Computed values

Q: What does GGA-PBEsol give for Cd4SnTe5 (space group #44)?
A: The unit cell volume is 721.6 Å³ and the number of formula units Z is 2.